DFT results

At the r2SCAN+rVV10 level, C₁₆H₆O₁₀Ti₂ [I4₁22, No. 98] shows a vibrational free energy (50 K) of 165 meV/atom, a vibrational free energy (100 K) of 164 meV/atom, a vibrational free energy (200 K) of 159 meV/atom, a vibrational free energy (298 K) of 149 meV/atom, a vibrational free energy (600 K) of 98 meV/atom and a vibrational free energy (1000 K) of -11 meV/atom.